DFT results

TlGaGeTe3 (space group Cmcm) / r2SCAN+rVV10 / energy of formation: -0.28 eV/atom